Ca2 Cu1 F8 Sr1 (P-1)
functional: r2SCAN
constant-volume heat capacity at 50 K: 49 J/(mol K)
constant-volume heat capacity at 100 K: 132 J/(mol K)
constant-volume heat capacity at 200 K: 227 J/(mol K)
constant-volume heat capacity at 298 K: 262 J/(mol K)
constant-volume heat capacity at 600 K: 289 J/(mol K)
constant-volume heat capacity at 1000 K: 295 J/(mol K)

Co1 Fe1 Si1 Ta1 (F-43m)
functional: PBEsol+DMFT
electronic specific heat coefficient: 27.960 mJ/(mol K²)

O6 Sn1 V2 (P-31m)
functional: r2SCAN
convex hull distance ΔE_hull: 52 meV/atom
cohesive energy Ec: 5.62 eV atom⁻¹
DOS(EF): 0.05 per eV per atom
unrenormalised electronic heat capacity coefficient: 1.08 mJ/(mol K²)
calculated density: 5.62 g/cm3
spin-orbit-corrected formation energy per atom: -2.327 eV atom⁻¹

Lu1 Mg1 Ni9 Y1 (R3m)
functional: PBEsol+DMFT
electronic specific heat coefficient: 69.59 mJ/(mol K²)

Cr3Al (Pm-3n)
functional: PBEsol+DMFT
electronic specific heat coefficient: 8.528 mJ/(mol K²)

Pt1 Se1 (P4_2/mmc)
functional: r2SCAN
constant-volume heat capacity at 50 K: 15.2 J/(mol K)
constant-volume heat capacity at 100 K: 30.8 J/(mol K)
constant-volume heat capacity at 200 K: 43.2 J/(mol K)
constant-volume heat capacity at 298 K: 46.6 J/(mol K)
constant-volume heat capacity at 600 K: 49.0 J/(mol K)
constant-volume heat capacity at 1000 K: 49.6 J/(mol K)

Cu4 Pd1 Sc1 (F-43m)
functional: r2SCAN
convex hull distance ΔE_hull: 0.0 meV/atom
cohesive energy Ec: 4.30 eV atom⁻¹
DOS(EF): 0.70 per eV per atom
unrenormalised electronic heat capacity coefficient: 9.96 mJ/(mol K²)
calculated density: 8.37 g/cm3

BaMg4Mn6O15 (Im-3m)
functional: r2SCAN+U
convex hull distance ΔE_hull: 2 meV/atom
DOS(EF): 0.06 per eV per atom
unrenormalised electronic heat capacity coefficient: 3.6 mJ/(mol K²)
calculated density: 4.72 g/cm3

In2 Ir1 Mg1 (Cmcm)
functional: r2SCAN
convex hull distance ΔE_hull: 17 meV/atom
cohesive energy Ec: 3.73 eV atom⁻¹
DOS(EF): 0.34 per eV per atom
unrenormalised electronic heat capacity coefficient: 3.20 mJ/(mol K²)
calculated density: 9.14 g/cm3
spin-orbit-corrected formation energy per atom: -0.310 eV atom⁻¹

Co1 Gd1 Si1 (P4/nmm)
functional: r2SCAN
phonon contribution to the entropy (T = 50 K): 7.8 J/(mol K)
phonon contribution to the entropy (T = 100 K): 27.0 J/(mol K)
phonon contribution to the entropy (T = 200 K): 61.8 J/(mol K)
phonon contribution to the entropy (T = 298 K): 87.3 J/(mol K)
phonon contribution to the entropy (T = 600 K): 136.8 J/(mol K)
phonon contribution to the entropy (T = 1000 K): 174.3 J/(mol K)

Mg3 Pd1 Rh1 (Cmcm)
functional: r2SCAN
convex hull distance ΔE_hull: 7 meV/atom
cohesive energy Ec: 3.48 eV atom⁻¹
DOS(EF): 0.26 per eV per atom
unrenormalised electronic heat capacity coefficient: 3.00 mJ/(mol K²)
calculated density: 5.71 g/cm3

Ag3 Ba2 In5 (Ibam)
functional: r2SCAN
convex hull distance ΔE_hull: 18 meV/atom
cohesive energy Ec: 2.88 eV atom⁻¹
DOS(EF): 0.50 per eV per atom
unrenormalised electronic heat capacity coefficient: 11.7 mJ/(mol K²)
calculated density: 7.06 g/cm3

Mg2 Mn1 N4 Nb1 (P2/m)
functional: r2SCAN
convex hull distance ΔE_hull: 69 meV/atom
cohesive energy Ec: 5.04 eV atom⁻¹
DOS(EF): 0.19 per eV per atom
unrenormalised electronic heat capacity coefficient: 3.60 mJ/(mol K²)
calculated density: 5.20 g/cm3

Cu2 Sc3 Si4 (C2/m)
functional: r2SCAN
convex hull distance ΔE_hull: 17 meV/atom
cohesive energy Ec: 4.95 eV atom⁻¹
DOS(EF): 0.26 per eV per atom
unrenormalised electronic heat capacity coefficient: 5.58 mJ/(mol K²)
calculated density: 4.35 g/cm3

(10-10)-oriented Co1 Ge2 In3 Sc3 surface (P-62m), thickness t = 6.1 Å
functional: PBEsol+DMFT
electronic specific heat coefficient: 22.437 mJ/(mol K²)

Ir1 N1 V2 (R-3m)
functional: r2SCAN
convex hull distance ΔE_hull: 64 meV/atom
cohesive energy Ec: 6.23 eV atom⁻¹
DOS(EF): 0.51 per eV per atom
unrenormalised electronic heat capacity coefficient: 4.76 mJ/(mol K²)
calculated density: 11.37 g/cm3
spin-orbit-corrected formation energy per atom: -0.917 eV atom⁻¹